First-principles data

We ran r²SCAN on In2Al6As6BiSb in Cm and found that its unit-cell volume is 835.3 Å³ and its number of formula units Z is 2.